Q: What does Boltzmann equation in r2SCAN+rVV10 give for Al2BiAs in I-42d, No. 122?
A: The ratio of coherence conductivity κc to total lattice thermal conductivity κL at 300 K (BTE with the r2SCAN functional) is 0.53 %, the ratio of κL in the most conductive direction to that in the least conductive at 300 K (Boltzmann transport, r²SCAN) is 1.19, the lowest directional κL at 300 K (r2SCAN, phonon BTE) is 17.21 W/m-K, the mean relative phonon linewidth at 300 K (BTE, r2SCAN) is 0.35 % and the direction-averaged lattice thermal conductivity κL at 300 K from dispersion-corrected r2SCAN is 19.36 W/m-K.

Task: estimate the Boltzmann equation in r2SCAN result for CaGe(BO3)2 in R-3, No. 148.
Answer: ratio of coherence conductivity κc to total lattice thermal conductivity κL at 300 K (BTE with the r2SCAN functional) 2.15 %, lattice thermal conductivity anisotropy κ_max/κ_min at 300 K (r2SCAN) 1.85, lattice thermal conductivity along the least conductive direction at 300 K (r2SCAN) 8.37 W/m-K, mean fractional phonon linewidth ⟨Γ/ω⟩ at T = 300 K from r²SCAN 1.1 % and r2SCAN BTE lattice thermal conductivity at 300 K, averaged over x, y and z 13.09 W/m-K